First-principles data

Within DFT-PBEsol, TiWIrCu (P4mm) (remark: without LO-TO splitting) is found to have a top zone-centre optical mode of 276 1/cm.
Within PET-OMat-S (machine-learned potential), Fe$_2$PtNi$_5$ (Pmm2) (remark: without LO-TO splitting) is found to have a top zone-centre optical mode of 270 1/cm.
tetragonal palladium oxide (P4$_2$/mmc) was studied in PET-OMAD-S (machine-learned potential) (remark: without LO-TO splitting), where its top zone-centre optical mode equals 623 1/cm. Experiment gives PdO (P42/mmc) a highest zone-centre phonon of 651 cm⁻¹ (B1g, highest of Raman-active modes only, Raman scattering).
Within DFT-PBEsol, AgInSn (R3m) (remark: without LO-TO splitting) is found to have a top zone-centre optical mode of 125 1/cm.